Y4CuTe3 (Cmmm) / Boltzmann equation in the hybrid HSE06 (remark: without scattering by electrons; metallic, and in good metals electrons carry most of the heat; the lattice part leaves out scattering by electrons, so may be too high) / ratio of maximum to minimum directional lattice thermal conductivity at room temperature from the Boltzmann transport equation with HSE06 1.29 / lowest principal lattice thermal conductivity κ_lat at room temperature with the HSE06 hybrid functional 6.43 W/mK / direction-averaged lattice thermal conductivity κ_lat at room temperature from the HSE06 phonon BTE 7.44 W/mK
Na3TlFe2O6 (C2/m, #12) / Boltzmann equation in the hybrid HSE06 (remark: without scattering by spins) / ratio of maximum to minimum directional lattice thermal conductivity at room temperature from the Boltzmann transport equation with HSE06 1.41 / lowest principal lattice thermal conductivity κ_lat at room temperature with the HSE06 hybrid functional 2.81 W/mK / direction-averaged lattice thermal conductivity κ_lat at room temperature from the HSE06 phonon BTE 3.51 W/mK